Computed values

monoclinic CsKYSc8Zr5N16 (P2/m, monoclinic) / r²SCAN / cell volume (Z = 1) 414.4 Å³ / volume per atom 12.95 Å³
tetragonal ScBP2 (I-42d, tetragonal) / r²SCAN / conventional cell volume 244.2 Å³ / number of formula units Z 4
orthorhombic Cs3AgSi5 (Imm2, orthorhombic) / r²SCAN / conventional cell volume (Z = 2) 643.3 Å³
cubic MgYCuZn (F-43m, cubic) / LDA / unit-cell volume 282.3 Å³ / number of formula units Z 4 / volume per atom 17.64 Å³
cubic MnGe4 (Im-3m, cubic) / PET-OMat-S (machine-learned potential) / unit cell volume 184.2 Å³ / number of atoms in the cell 10
trigonal NbMo3CN3 (P3m1, trigonal) / PBEsol / unit cell volume (Z = 1) 80.85 Å³
monoclinic Hf2Zr2VSe10 (C2/m, monoclinic) / r²SCAN+D3(BJ) / unit cell volume (Z = 2) 727.1 Å³
monoclinic TiNbAl6 (C2/m, monoclinic) / r²SCAN / volume of the conventional unit cell 250.8 Å³ / number of formula units Z 2 / volume per atom 15.68 Å³
monoclinic Li3CrV4O8 (C2/m, monoclinic) / r²SCAN+U / cell volume 292.5 Å³ / number of formula units Z 2
monoclinic Cd2SnSeS3 (Cm, monoclinic) / r²SCAN / conventional cell volume (Z = 2) 386.4 Å³
Ga3AlSeTe5 (Cm) / r²SCAN / cell volume V 628.5 Å³ / number of formula units Z 2
tetragonal SrMg4Ir2 (P42/mnm, tetragonal) / r²SCAN / unit cell volume 289.5 Å³ / number of atoms in the cell 14
tetragonal BaSrMgS2I2 (I4mm, tetragonal) / PET-OMat-S (machine-learned potential) / unit cell volume 439.8 Å³ / number of atoms in the cell 14 / volume per atom 31.42 Å³
TlSbO3 (R-3) / HSE06 / unit cell volume (hexagonal axes, 30 atoms) 615.9 Å³
orthorhombic Pb3HfTi2O9 (Pmm2, orthorhombic) / r²SCAN / unit cell volume (15 atoms) 199.2 Å³
monoclinic Ag2Ga2SSe3 (C2, monoclinic) / HSE06 / unit cell volume 387.7 Å³ / number of formula units Z 2 / volume per atom 24.23 Å³
LiHfPtGa (F-43m) / r²SCAN / unit cell volume (Z = 4) 245.8 Å³
Na7Sr8CaMn8H48 (F222) / r²SCAN / unit cell volume (288 atoms) 3223 Å³
rhombohedral Ga8P5As2Sb (R3m, rhombohedral) / PET-OMAD-S (machine-learned potential) / volume of the unit cell (hexagonal axes, 48 atoms) 1040 Å³
tetragonal NiPtCu6 (P4/nmm, tetragonal) / r²SCAN / unit cell volume (Z = 2) 189.8 Å³ / volume per atom 11.86 Å³
marcasite-type ruthenium diarsenide / HSE06 / volume of the unit cell (Z = 2) 99.12 Å³
tetragonal Sc5Cu4Al (P4/mmm, tetragonal) / r²SCAN / cell volume V 174.5 Å³ / number of formula units Z 1 / volume per atom 17.45 Å³
orthorhombic MgCd6O7 (Imm2, orthorhombic) / PBEsol / cell volume (Z = 2) 432.1 Å³ / volume per atom 15.43 Å³
tetragonal Pt5GaAs (P4/mmm, tetragonal) / PBEsol / volume of the unit cell (Z = 1) 108.7 Å³
tetragonal Zn2LaSi2 (P4/mmm, tetragonal) / PET-OMAD-S (machine-learned potential) / cell volume V 89.98 Å³ / number of formula units Z 1 / volume per atom 18.00 Å³
Pr2O3 (P6/mmm) / PBEsol / unit-cell volume 100.9 Å³ / number of atoms in the cell 5
tetragonal LiPbN (P42/mmc, tetragonal) / r²SCAN / cell volume V (Z = 2) 101.3 Å³ / volume per atom 16.89 Å³
monoclinic BiSb3Te6 (Cm, monoclinic) / PBE+D3(BJ) / cell volume (20 atoms) 640.3 Å³ / volume per atom 32.01 Å³
BaAl(BO3)F2 (P-62c) / r²SCAN / unit-cell volume 193.8 Å³ / number of atoms in the cell 16
tetragonal Cs2CaMgBi2 (P-4m2, tetragonal) / PET-MAD-S 1.6 (machine-learned potential) / volume of the unit cell (Z = 1) 253.2 Å³
tetragonal Ag2InGaSe4 (I-4, tetragonal) / r²SCAN+rVV10 / unit cell volume 416.2 Å³ / number of formula units Z 2
tetragonal Sr2TiZrO6 (P4/mmm, tetragonal) / LDA / cell volume (10 atoms) 126.5 Å³